r²SCAN gives orthorhombic Co2FeSi3(100) (space group P212121) (slab: large) a ΔE_ads(COOH) at the r²SCAN level of -1.82 eV, a ΔE_ads(HCOO) at the r²SCAN level of -2.35 eV and a r²SCAN relative adsorption energy ΔΔE_ads(COOH − HCOO) of 0.53 eV.
r²SCAN gives Ni3B (space group Pnma) a hyperbolic bandwidth of 0.00 eV and an average interband ε₂ between 800 and 2500 nm of 55.
HSE06 gives trigonal AcBi2Li3 (space group P-3m1) a calculated minimum direct energy gap of 1.173 eV and a direction-averaged hole mass m_h (harmonic mean) of 0.206 mₑ.
r2SCAN+U and HSE06 predicts that MnNbMoO6 (space group P42nm) (remark: signs depend on the cell's orientation) has a piezoelectric strain coefficient d15 of 64.6 pC/N, a piezoelectric strain coefficient d31 of -2.0 pC/N and a piezoelectric strain coefficient d33 of 3.8 pC/N.
r²SCAN predicts that Zn3Al7 (space group C2/m) has a shortest Zn–Al bond length of 2.77 Å and a d_NN(Al–Al) of 2.80 Å.
r2SCAN+rVV10 shifted to the HSE06 gap gives monoclinic C17H8Br2O3 (space group C2/c) a long-wavelength limit of the optical refractive index n_∞ of 1.97, a high-frequency dielectric constant of 3.89, an index of refraction at 589 nm of 2.12, an optical anisotropy Δn in the long-wavelength limit of 0.680, a birefringence (λ = 589 nm) of 0.911 and an Abbe number (ν_d) of 6.7.
r2SCAN+U predicts that monoclinic F6LiMoNa (space group C2/c) has a VBM offset between the two spin channels of 2.63 eV and an absolute difference between majority- and minority-spin CBM energies of 1.08 eV.
r2SCAN+DMFT at 600 K with a fixed double counting predicts that hexagonal Se4V3 (space group P63/m) (double counting: fixed, bands: r2scan, kelvin: 600) has a percentage of magnetic-ion-derived states at the poorer edge of the DMFT gap E_g, reported as 0 if E_g is zero or set by a wide band of 0.00 %.
HSE06 gives monoclinic FeNbRbTe3 (space group P21/m) a calculated minimum direct energy gap of 0.35 eV.
GGA-PBEsol gives monoclinic BIn5P6 (space group C2/m) a length of lattice vector a of 19.33 Å, a b of 3.776 Å, a c of 6.691 Å, a mass density of 5.555 g/cm³, an average nearest-neighbor distance of 2.450 Å and a β (conventional cell) of 109.4 °.
r2SCAN+rVV10 gives triclinic Cr3Te8V (space group P-1) a mass density of 6.38 g/cm³.
r²SCAN predicts that tetragonal AuCa2Ga12 (space group P4/mmm) has a density of states at the Fermi energy including spin-orbit interaction of 0.18 per eV per atom.
HSE06 predicts that cubic MnTiVW(110) (space group F-43m) (4.2 Å slab) (remark: doubtful: it includes the strain energy of another functional's geometry) has a surface energy of 2.76 J/m².
r2SCAN+rVV10 predicts that orthorhombic BaCuGdSe2Te (space group Cmcm) has a formation energy per atom of -1.68 eV/atom.
r²SCAN gives orthorhombic GeO4PbSr (space group P212121) a wavenumber of the most intense infrared band of 706 cm-1, an intensity of the strongest infrared line of 460 km/mol, an infrared intensity sum of 4649 km/mol and an ω_LO,max of 799 cm-1.
r2SCAN+rVV10 gives a neutral S monovacancy in galena (lead monosulfide) (S-rich conditions) a formation energy E_f of 2.47 eV.
r²SCAN gives trigonal Ge4In2Sr3Zn2 (space group P-3m1) a compression modulus of 50 GPa.
r²SCAN predicts that Zr2CoGe (space group P21/m) has a magnetic moment of 0.00 μ_B/atom.
r2SCAN+rVV10 gives cubic ZrN(100) grown on tetragonal Sr4As2O(001) a closest atomic contact across the interface of 2.70 Å and an interfacial dipole energy of 0.226 eV.
r²SCAN predicts that trigonal Hf8In4N5 (space group P-3m1) has a mass density of 11.92 g/cm³, a ΔE vs. competing phases of 14 meV/atom, a cohesive energy of 6.21 eV/atom and a D(E_F) of 0.27 per eV per atom.
r²SCAN predicts that Ag2TaNbO6 (space group P21212) has an energy above the ground-state hull of 10 meV/atom, a cohesive energy of 5.87 eV/atom, a mass density of 7.99 g/cm³ and a formation energy with SOC of -2.150 eV/atom.
r2SCAN+U predicts that V4O3F9 (space group P1) has an energy above the ground-state hull of 18 meV/atom and a mass density of 3.50 g/cm³.
HSE06 predicts that monoclinic gadolinium titanium tantalate (GdTiTaO6) (space group P21/c) has a calculated minimum direct energy gap of 5.18 eV.
HSE06 gives tetragonal Ir5Ru(110) (space group P4/mmm) (5.7 Å slab) a workfunction of 5.29 eV.
r²SCAN gives wurtzite magnesium monosulfide (space group P63mc) (remark: signs depend on the cell's orientation) a Pockels coefficient r33 of 1.59 pm/V, a Pockels coefficient r13 of -0.35 pm/V and a Pockels coefficient r51 of -0.28 pm/V.
HISS gives F incorporated on the N sublattice (site 2 of 2) in hexagonal CN4Ta5 (space group P-6m2) (1 of 16 replaced) a density of states N(E) averaged over approximately E_F ± 0.4 eV of 0.149 states/eV per atom.
r2SCAN+U gives triclinic Mn3Ni2O24P6V (space group P1) a N_v at room temperature of 4.6e+20 cm⁻³, an energy separation to the next valence band of the same spin of 0.01 eV and a ΔE to VB top of opposite spin of 0.03 eV.
r2SCAN+U gives CaMnTeO6 (space group P-31c) a magnetic moment of 0.00 μ_B/atom.
r²SCAN predicts that Nb2VSi6 (space group C222) has a ρλ figure of merit along the worst transport axis of 21.3 ×10⁻¹⁶ Ω m².
r²SCAN predicts that trigonal Hf2N3Y (space group P-3m1) has a formation energy per atom of -1.94 eV/atom.
Experimentally, CdSnP2 (I-42d) has a thermal conductivity of 14 W/(m K) (chalcopyrite, 300 K). HSE06 gives chalcopyrite cadmium tin diphosphide (temperature: 300) a component of the lattice thermal conductivity tensor along c at room temperature (DFT-HSE06, BTE) of 20.42 W/m-K.
r2SCAN+U+rVV10 gives Na2PbMnBr6 (space group R3) a Pb 6s orbital occupancy per atom of 2.0, a Pb 6s-band center vs. VBM (occupied states) of -6.52 eV, a Pb 6p orbital occupancy per atom of 1.4, a Mn 3d orbital occupancy per atom of 5.2, a Mn 3d-band center vs. VBM (occupied states) of -3.26 eV and a Br 4p orbital occupancy per atom of 5.6.